Calculated properties

V2Cr3 (I4/mmm) | BEEF-vdW | volume of the conventional unit cell (Z = 2): 122.1 Å³
NaHoS2 (R-3m) | r²SCAN+rVV10 | volume of the conventional unit cell (hexagonal axes): 263.0 Å³ | number of formula units Z: 3 | volume per atom: 21.92 Å³
TiTa2Cr (P4/mmm, No. 123) | HSE06 hybrid DFT | volume of the conventional unit cell (4 atoms): 64.64 Å³ | volume per atom: 16.16 Å³
Cs3CeY2S6 (C2/m, No. 12) | r²SCAN+rVV10 | volume of the conventional unit cell: 710.2 Å³ | number of formula units Z: 2 | volume per atom: 29.59 Å³
BeZn2Hg2Te5 (P1, No. 1) | SevenNet-l3i5 (machine-learned potential) | volume of the conventional unit cell (10 atoms): 308.1 Å³
WMoN2 (P3m1, No. 156) | PET-MAD-S 1.6 (machine-learned potential) | volume of the conventional unit cell (16 atoms): 160.9 Å³
CsICl2 (R-3m, No. 166) | PET-MAD-S 1.6 (machine-learned potential) | volume of the conventional unit cell (hexagonal axes, 12 atoms): 433.5 Å³
Pt4SiGe3 (Pm, No. 6) | MACE-MPA-0 (machine-learned potential) | volume of the conventional unit cell: 130.9 Å³ | number of formula units Z: 1
TaNi6Cu (P-6m2, No. 187) | r²SCAN+rVV10 | volume of the conventional unit cell (Z = 1): 89.98 Å³ | volume per atom: 11.25 Å³
olivine-type Mg2GeSe4 | HSE06 hybrid DFT | volume of the conventional unit cell (Z = 4): 671.4 Å³
HfTiPt2S8 (P2/m) | rev-vdW-DF2 | volume of the conventional unit cell (12 atoms): 236.9 Å³ | volume per atom: 19.74 Å³
Cs2SnPbCl6 (P4/mmm) | GGA-PBEsol | volume of the conventional unit cell: 344.7 Å³ | number of formula units Z: 1
BaTaO3 (Pm-3m) | GGA-PBEsol | volume of the conventional unit cell: 67.81 Å³ | number of atoms in the cell: 5
La3Pt4Ge2Si2 (Immm, No. 71) | GGA-PBEsol | volume of the conventional unit cell (22 atoms): 443.0 Å³
FeCoNi2 (I-4, No. 82) | r2SCAN meta-GGA | volume of the conventional unit cell (Z = 8): 350.4 Å³
TaNClF (C2/m) | r²SCAN+rVV10 | volume of the conventional unit cell: 307.0 Å³ | number of atoms in the cell: 16